r2SCAN run on Y₄AsP₂Se in P2/m finished: unit cell volume (8 atoms) = 188.5 Å³, volume per atom = 23.57 Å³
SevenNet-l3i5 (machine-learned potential) run on Sc₃Y₂N₅ in R-3m finished: unit cell volume (hexagonal axes, 30 atoms) = 385.5 Å³